Compound	Space group	Method	Result
trigonal EuInAlGe2	No. 156	PBEsol	unit cell volume (5 atoms) 115.2 Å³
CaAsP2	P-1	HSE06	volume of the unit cell 171.0 Å³; number of formula units Z 2
D019 Ni3In	-	PBE	unit-cell volume 105.1 Å³; number of atoms in the cell 8
Si3C	C2/m	LDA	conventional cell volume (16 atoms) 232.0 Å³
orthorhombic InAlN2	No. 33	PET-OMat-S (machine-learned potential)	unit cell volume (16 atoms) 208.8 Å³; volume per atom 13.05 Å³
gamma-CuBr	No. 216	vdW-DF-cx	cell volume V (8 atoms) 178.2 Å³
hexagonal ScMn6GaGe5	No. 187	r2SCAN	volume of the conventional unit cell 186.0 Å³; number of formula units Z 1; volume per atom 14.31 Å³
orthorhombic Cs2HgClBr3	No. 71	LDA	unit-cell volume (14 atoms) 495.5 Å³; volume per atom 35.39 Å³
triclinic Al3O4(OH)	No. 1	r2SCAN	unit-cell volume 439.0 Å³; number of formula units Z 6
monoclinic Sr3Mg2CdZn3Sb6	No. 8	r2SCAN	volume of the unit cell 1729 Å³; number of formula units Z 4
monoclinic Cs2NbBr4F2	No. 12	r2SCAN+rVV10	unit cell volume (18 atoms) 572.2 Å³
tetragonal Nb3O2	No. 123	r2SCAN	conventional cell volume 72.70 Å³; number of atoms in the cell 5
rhombohedral GeTe	-	LDA	volume of the unit cell (hexagonal axes, 6 atoms) 152.2 Å³
alpha-HgI2	No. 137	PBE+D3(BJ)	unit cell volume (Z = 2) 240.7 Å³; volume per atom 40.12 Å³
tetragonal GaAl2As3	No. 119	GFN1-xTB (tight binding)	cell volume V 269.2 Å³; number of atoms in the cell 12; volume per atom 22.44 Å³
V2N	I41/amd	PBEsol	unit cell volume (12 atoms) 125.3 Å³